formula  space group  system  method  remark  result
norsethite BaMg(CO3)2  R-3c  F_O  r2SCAN with HSE06 band edges  -  zero phonon line (hole capture at charge 0) 3.27 eV; relaxation energy (hole capture at charge 0) 2.91 eV; mean phonon energy (hole capture at charge 0) 54 meV; classical barrier to nonradiative capture (hole capture at charge 0) 0.01 eV
cubic KY3F10  -  Vac_F, site multiplicity 48, Wyckoff letter h, frac. coords 0 0.17 0.17  r2SCAN with HSE06 band edges  further charges may be stable  zero phonon line (hole capture at charge 0) 7.33 eV; relaxation energy (hole capture at charge 0) 1.87 eV; mean phonon energy (hole capture at charge 0) 38 meV; lower bound on the Huang Rhys factor (hole capture at charge 0) 48.7; classical barrier to nonradiative capture (hole capture at charge 0) 4.00 eV; emission peak if radiative (hole capture at charge 0) 5.47 eV
monoclinic Ca4SiN4  P2_1/c  Vac_N, 4e site (0.4, 0.53, 0.6)  r2SCAN with HSE06 band edges  further charges may be stable  zero phonon line (electron capture at charge +2) 1.28 eV; relaxation energy (electron capture at charge +2) 0.46 eV; mean phonon energy (electron capture at charge +2) 47 meV; lower bound on the Huang Rhys factor (electron capture at charge +2) 9.7; classical barrier to nonradiative capture (electron capture at charge +2) 0.37 eV; emission peak if radiative (electron capture at charge +2) 0.82 eV
orthorhombic BaMgF4  Cmc2_1  Fe_Mg  r2SCAN with HSE06 band edges  -  zero phonon line (hole capture at charge 0) 4.94 eV; relaxation energy (hole capture at charge 0) 1.87 eV; mean phonon energy (hole capture at charge 0) 50 meV; lower bound on the Huang Rhys factor (hole capture at charge 0) 37.2; emission peak if radiative (hole capture at charge 0) 3.07 eV
K2NiF4-type Ba2SnO4  -  Al_Sn  r2SCAN with HSE06 band edges  further charges may be stable  zero phonon line (electron capture at charge 0) 3.02 eV; relaxation energy (electron capture at charge 0) 0.91 eV; mean phonon energy (electron capture at charge 0) 50 meV; lower bound on the Huang Rhys factor (electron capture at charge 0) 18.3; classical barrier to nonradiative capture (electron capture at charge 0) 1.24 eV; emission peak if radiative (electron capture at charge 0) 2.12 eV
B-Nb2O5  C2/c  O_i  HSE06  -  zero phonon line (electron capture at charge +1) 2.21 eV; relaxation energy (electron capture at charge +1) 1.42 eV
rhombohedral NaLuS2  R-3m  Ni_Lu  r2SCAN with HSE06 band edges  -  zero phonon line (electron capture at charge 0) 2.33 eV; relaxation energy (electron capture at charge 0) 0.76 eV; mean phonon energy (electron capture at charge 0) 28 meV; lower bound on the Huang Rhys factor (electron capture at charge 0) 26.8; classical barrier to nonradiative capture (electron capture at charge 0) 0.82 eV; emission peak if radiative (electron capture at charge 0) 1.57 eV
rhombohedral Ca8AsP3I4  R-3m  Vac_As  r2SCAN+rVV10 with HSE06 band edges  further charges may be stable  zero phonon line (electron capture at charge +2) 1.34 eV; relaxation energy (electron capture at charge +2) 0.42 eV; mean phonon energy (electron capture at charge +2) 24 meV; lower bound on the Huang Rhys factor (electron capture at charge +2) 17.2; classical barrier to nonradiative capture (electron capture at charge +2) 0.51 eV; emission peak if radiative (electron capture at charge +2) 0.92 eV
BaP3  C2/m  C on P's site, site 4i at 0.41 0 0.02  r2SCAN+rVV10 with HSE06 band edges  -  zero phonon line (hole capture at charge -1) 0.81 eV; relaxation energy (hole capture at charge -1) 0.30 eV; mean phonon energy (hole capture at charge -1) 38 meV; lower bound on the Huang Rhys factor (hole capture at charge -1) 7.9; classical barrier to nonradiative capture (hole capture at charge -1) 0.22 eV; emission peak if radiative (hole capture at charge -1) 0.51 eV
triclinic C32H28F6N8O4Zn  P-1  S_F, Wyckoff position 2i (0.5, 1.0, 0.66)  r2SCAN+rVV10 with HSE06 band edges  -  zero phonon line (electron capture at charge 0) 3.06 eV; relaxation energy (electron capture at charge 0) 0.75 eV; mean phonon energy (electron capture at charge 0) 75 meV; emission peak if radiative (electron capture at charge 0) 2.31 eV; emission width at 300 K (electron capture at charge 0) 0.59 eV
rhombohedral Li2TaNbO6  R3  W_Nb  HSE06  further charges may be stable  zero phonon line (hole capture at charge 0) 4.08 eV; relaxation energy (hole capture at charge 0) 0.98 eV; mean phonon energy (hole capture at charge 0) 88 meV; lower bound on the Huang Rhys factor (hole capture at charge 0) 11.2; classical barrier to nonradiative capture (hole capture at charge 0) 2.46 eV; emission peak if radiative (hole capture at charge 0) 3.10 eV
tetragonal Ba4Zr3O10  I4/mmm  Zr_Ba, 4e site (0, 0, 0.3)  r2SCAN with HSE06 band edges  further charges may be stable  zero phonon line (hole capture at charge 0) 4.51 eV; relaxation energy (hole capture at charge 0) 0.81 eV; mean phonon energy (hole capture at charge 0) 51 meV; lower bound on the Huang Rhys factor (hole capture at charge 0) 16.0; classical barrier to nonradiative capture (hole capture at charge 0) 4.19 eV; emission peak if radiative (hole capture at charge 0) 3.69 eV